RbK2Ag3Sb2 in R-3m, neutral K vacancy, 32-atom cell; r2SCAN; mean radial displacement of the defect's first coordination shell (positive outward): -0.056 Å; maximum atomic displacement in the host lattice: 0.288 Å
Ta<sub>6</sub>SnSb (tantalum tin antimonide) in Pm-3, no. 200, (110) surface, 2 Ta termination above 2 Ta and 2 Ta; r2SCAN; workfunction: 3.57 eV
SiSCl in P-1; r2SCAN+rVV10; E(VB) − E(VB−1): 1.10 eV
Cs<sub>9</sub>Tl<sub>4</sub>O<sub>3</sub> (cesium thallium oxide) in I23, no. 197; HSE06; computed spin-resolved band gap (one channel): 0.62 eV
intermetallic RhIr<sub>4</sub>Al<sub>5</sub> in P4/mmm, no. 123, Mössbauer hyperfine parameters of 193Ir; r2SCAN; site-averaged isomer shift δ<sub>IS</sub> (rel. to Ir metal): -0.51 mm/s
amorphous Co<sub>74</sub>Zr<sub>19</sub>Mo<sub>7</sub> alloy (at.%); r2SCAN (remark: a learned potential made the glass; this method failed its lab check); phonon contribution to the thermal conductivity at 300 K: 0.78 W/(m K)
MgIr<sub>2</sub>Zn<sub>3</sub>Ge<sub>2</sub> (magnesium iridium zinc germanide) in P3m1, no. 156; r2SCAN (remark: metallic, and in good metals electrons carry most of the heat); Pugh ratio (K/G): 2.32; compressional wave velocity: 4.75 km s⁻¹; transverse speed of sound: 2.49 km s⁻¹; average sound speed v<sub>avg</sub>: 2.78 km s⁻¹; characteristic Debye temperature Θ: 330 K; κ<sub>ph</sub>,min: 0.86 W/(m K)
Y<sub>2</sub>Ni<sub>3</sub>Ge<sub>4</sub> (yttrium nickel germanide) in Cmce, no. 64; r2SCAN; Y 4d orbital occupancy per atom: 2.3; band center ε_4d − E<sub>F</sub> of occupied Y states: -2.91 eV; Ni 3d orbital occupancy per atom: 8.9; band center ε_3d − E<sub>F</sub> of occupied Ni states: -2.12 eV; Ge 4s orbital occupancy per atom: 1.4; band center ε_4s − E<sub>F</sub> of occupied Ge states: -8.97 eV
Cd<sub>2</sub>(SO<sub>4</sub>)(OH)<sub>2</sub> in C2/c, no. 15; r2SCAN; stiffness matrix element C<sub>11</sub>: 116 GPa; stiffness matrix element C<sub>12</sub>: 52.6 GPa; stiffness matrix element C<sub>13</sub>: 57.2 GPa; stiffness matrix element C<sub>22</sub>: 98.5 GPa; stiffness matrix element C<sub>23</sub>: 57.6 GPa; stiffness matrix element C<sub>33</sub>: 116 GPa
YCo<sub>2</sub>GeP in I4mm, no. 107; r2SCAN; logarithmic volume derivative of the magnetic moment: 1.40; bulk modulus: 142 GPa
KCuS (potassium copper sulfide) in Pnma, no. 62, H interstitial; r2SCAN+rVV10 with HSE06 band edges; ZPL energy for hole capture by the -1 charge state: 1.81 eV; Franck–Condon relaxation energy on hole trapping by the -1 charge state: 0.37 eV; average phonon energy ⟨ħω⟩ for hole trapping at a defect of charge -1: 68 meV; crossing-point barrier for nonradiative multiphonon hole capture by the center in charge state -1: 1.39 eV; E<sub>em</sub> (radiative h⁺ capture, initial charge -1): 1.43 eV; full width at half maximum of the emission band at 300 K for hole capture at charge -1: 0.40 eV
intermetallic CaAgGa<sub>2</sub> in Pnma, no. 62; r2SCAN; average QTAIM atomic volume of Ca: 13.8 Å³; average QTAIM atomic volume of Ag: 23.3 Å³; average QTAIM atomic volume of Ga: 21.0 Å³
CdZn<sub>2</sub>O<sub>3</sub> (cadmium zinc oxide) in Cc, no. 9, (010) surface, CdZnO termination above O, from the bulk band edges; r2SCAN; surface ionization potential: 5.77 eV
intermetallic NiAgCu<sub>4</sub>Al<sub>2</sub> in R3m, no. 160, neutral Al-on-Ni antisite defect, 32-atom host supercell, chemical potentials taken from the elemental phases; r2SCAN; E<sub>f</sub>: 0.32 eV
La8NiAg2 in C2/m; r2SCAN; real part of the dielectric function at 633 nm: -11; imaginary part of the dielectric constant at a wavelength of 633 nm: 23
SnS<sub>2</sub> monolayer in contact with Cd(0001); r2SCAN+rVV10; rigid work of separation: 0.575 J/m²; vertical separation d<sub>z</sub> at the interface: 2.98 Å; contact work function: 3.91 eV; ΔE<sub>vac</sub> on adding the sheet: 1.15 eV
intermetallic ZrRhZnIn in F-43m, no. 216; r2SCAN; formation energy from the elements: -0.55 eV/atom
intermetallic Ta<sub>2</sub>CuAl<sub>5</sub> in P4/mmm, no. 123; PET-OMAD-S (machine-learned potential); elastic stiffness constant C<sub>44</sub>: 88.11 GPa; Poisson's ratio from the Hill-averaged bulk and shear moduli: 0.240; speed of sound (longitudinal, polycrystalline): 5.522 km s⁻¹; transverse sound velocity v<sub>t</sub> of the polycrystalline aggregate: 3.228 km s⁻¹; elastic Debye temperature θ<sub>D</sub>: 428.9 K
CaMgAgGe<sub>2</sub> (calcium magnesium silver germanide) in I-4m2, no. 119; r2SCAN; unscreened plasma frequency: 4.44 eV; square root of the mean-square Fermi velocity: 9.02 ×10⁵ m/s; ρ<sub>0</sub> × λ: 22.8 ×10⁻¹⁶ Ω m²; ħω_p,min: 3.94 eV; maximum Drude plasma frequency: 4.66 eV; ρ<sub>0λ</sub> along the best axis: 21.4 ×10⁻¹⁶ Ω m²
Ga<sub>2</sub>Al<sub>2</sub>PAs<sub>3</sub> in Fmm2, no. 42, ε<sub>biax</sub> = +0.75% in the (001) plane; HSE06; computed bandgap energy: 1.97 eV
TaMoAs<sub>2</sub> (tantalum molybdenum arsenide) in Imm2, no. 44, ε<sub>biax</sub> = -1% in the (100) plane; PBEsol; intrinsic resistivity at 300 K: 24.8 micro-ohm cm
CsScGeCl<sub>6</sub> in P312, no. 149; r2SCAN+rVV10; V<sub>zz</sub> at the Cl nucleus: -6.17 ×10²¹ V/m²; electric field gradient asymmetry η at the chlorine nucleus: 0.53; abs(C<sub>Q</sub>) for Cl: 12.2 MHz; maximum chlorine nuclear quadrupole resonance (NQR) frequency: 6.37 MHz
Mg<sub>4</sub>CuAg<sub>3</sub>Sb<sub>4</sub> (magnesium copper silver antimonide) in I-4m2, no. 119; r2SCAN; density: 6.20 g/cm³; energy above the convex hull of competing phases: 37 meV per atom; E<sub>coh</sub>: 2.72 eV/atom
Ba<sub>2</sub>MgZrS<sub>5</sub> (barium magnesium zirconium sulfide) in Cmc2<sub>1</sub>, no. 36; r2SCAN and r2SCAN+rVV10 (remark: signs depend on the cell's orientation); Pockels tensor component r<sub>51</sub> (electronic part): 0.50 pm/V; Pockels tensor component r<sub>13</sub> (electronic part): 0.41 pm/V; Pockels tensor component r<sub>33</sub> (electronic part): 0.09 pm/V; Pockels tensor component r<sub>23</sub> (electronic part): -0.10 pm/V; Pockels tensor component r<sub>42</sub> (electronic part): -0.12 pm/V